DFT results

Formula, Space group, Functional, Average volume per atom [Å³/atom]
YAuO3, P21/m, DFT-r2SCAN, 13